compound	space group	case	theory	remark	result	experiment
NdGa2Al2	I4/mmm	-	r²SCAN	-	volume-normalized absorption cross section of a small nanosphere in water (400–700 nm) 12 μm²/μm³; volume-normalized absorption cross section of a small nanosphere in water (700–1350 nm) 4.0 μm²/μm³	-
AlHg2AgSe4	I-42m	-	r2SCAN+rVV10	-	G 14 GPa; elastic modulus 39 GPa	-
GaIn3N4	Cm	-	r²SCAN	-	single-crystal elastic constant C44 62.5 GPa; single-crystal elastic constant C55 72.3 GPa; single-crystal elastic constant C66 58.5 GPa; single-crystal elastic constant C15 14.7 GPa; single-crystal elastic constant C25 -7.6 GPa; single-crystal elastic constant C35 -5.4 GPa	-
Pd2BaSe4	P21/m	CB electrons	r2SCAN+SOC	The undoped crystal's own electrons and holes change the coefficient by 10 μV/K or more up to 10¹⁸ per cm³ at 600 K and up to 10¹⁹ at 900 K, and the second set's often at heavier doping and lower temperature too. Those values hang on the gap, and on giving electrons and holes the same relaxation time. r2SCAN usually makes a gap too narrow. HSE06 gives these bands a gap of 1.09 eV	max. power factor/τ (T = 300 K) 4.1 ×10¹⁰ W/(m K² s); max. power factor/τ (T = 600 K) 10 ×10¹⁰ W/(m K² s); max. power factor/τ (T = 900 K) 17 ×10¹⁰ W/(m K² s)	-
C7H4O3S	P21/c	-	r2SCAN+rVV10 shifted to the HSE06 gap	-	long-wavelength index of refraction 1.85; ε_inf 3.42; n(589 nm) 1.91; zero-frequency electronic birefringence Δn(0) 0.539; Δn at 589 nm 0.607; Abbe number (ν_d) 20	-
T′-La2CuO4	I4/mmm	-	r2SCAN+rVV10	-	bulk modulus B_0 144 GPa	La2CuO4 (Cmce): bulk modulus = 113 GPa (single crystal, 297 K, from the measured stiffnesses, resonant ultrasound)
VSO4F	P-1	-	r2SCAN+U	-	single-crystal elastic constant C45 16.1 GPa; single-crystal elastic constant C46 9.8 GPa; single-crystal elastic constant C56 5.8 GPa	-
Nb4Ta5Hf	P4/mmm	-	r²SCAN	-	reflectance (λ = 450 nm) 46 %; reflectance (λ = 550 nm) 43 %; reflectance (λ = 633 nm) 55 %; reflectance (λ = 650 nm) 59 %	-
TaBiBa2O6	C2/m	+1% biaxial strain in the (100) plane	r²SCAN	-	lowest ω_opt(Γ) (< 0 if imaginary) 44.99 cm-1; ε_∞ (isotropic average) 5.145; directionally averaged long-wavelength refractive index 2.268	-
HoCrO3	Pnma	at 600 K	r2SCAN+U	-	cubic anharmonic force as a percentage of the harmonic force at classical thermal displacements 19; percent of heat-carrying phonon scattering due to four-phonon processes 13; coherences' conductivity κ_C as a percentage of total lattice thermal conductivity 11	-
LuBi3O6	P31c	-	r²SCAN	-	magnetization M 0.0 μB per atom	-
Y2Pd3AlGe4	P-4m2	-	r²SCAN	-	ε_2 at 0.5 eV excluding the intraband (Drude) term 45; ε_2 at 0.75 eV excluding the intraband (Drude) term 40; ε_2 at 1 eV excluding the intraband (Drude) term 30; ε_2 at 1.25 eV excluding the intraband (Drude) term 21; ε_2 at 1.5 eV excluding the intraband (Drude) term 19; ε_2 at 2 eV excluding the intraband (Drude) term 19	-
Fe2Zr6N	P21/c	-	r²SCAN	-	magnetization M 0.0 μB per atom	-
Zn4HgSe2Te3	R3m	+2.4% uniaxial strain along [11-20]	r²SCAN	-	lowest ω_opt(Γ) (< 0 if imaginary) 18.26 cm-1	-
YFe2Si2	I4/mmm	-	r²SCAN	-	volume-normalized absorption cross section of a small nanosphere in water (400–700 nm) 17 μm²/μm³; volume-normalized absorption cross section of a small nanosphere in water (700–1350 nm) 6.7 μm²/μm³	-
La2PtAgZn	P21/m	-	r²SCAN	metallic, and in good metals electrons carry most of the heat	K/G 3.76; longitudinal speed of sound 2.91 km s⁻¹; transverse speed of sound 1.29 km s⁻¹; average acoustic velocity 1.46 km s⁻¹; characteristic Debye temperature Θ 148 K; minimum phonon thermal conductivity 0.36 W m⁻¹ K⁻¹	-
WSr2O5	Pnma	-	r²SCAN	-	electric field gradient V_zz at W -15.7 ×10²¹ V/m²; EFG asymmetry (W) 0.50	-
InAlZnS2Te2	C2	-	WC	doubtful	CBM effective mass 0.23 m0	-
NbBa2O4	I4/mmm	-	r²SCAN	-	magnetization M 0.0 μB per atom	-
Mo4Y2O15	P21/c	N on the O site, site 4e at 0.26 0.64 0.38	r2SCAN with HSE06 band edges	further charges may be stable	no-phonon line energy for hole trapping by the defect in charge state -1 2.48 eV; Franck–Condon relaxation energy on hole trapping by the -1 charge state 0.90 eV; mean phonon energy ħω for hole capture at q = -1 68 meV; lower bound on the Huang–Rhys factor S for hole capture in charge state -1 13.2; classical NMP hole-capture barrier (initial charge state -1) 0.70 eV; peak emission energy E_em for hole capture at charge -1 (if radiative) 1.58 eV	-
zinc-blende SnGe	-	+1.5% biaxial strain in the (001) plane	r²SCAN	-	N(E) within ~0.2 eV of E_F 0.019 states/eV per atom; total energy per atom referenced to zero strain 3.683 meV/atom; average in-plane stress (tensile positive) 1.340 GPa	-
Pt3Sc5	P4/ncc	-	r²SCAN	-	enthalpy of formation -1.1 eV/atom	-
Ti2NbSn	Cmcm	(001) surface, 9.4 Å film	GGA-PBEsol	-	work function Φ 4.4 eV	-
HgBe2Te3	Cmc21	-	r2SCAN+rVV10	-	G 30 GPa; elastic modulus 75 GPa	-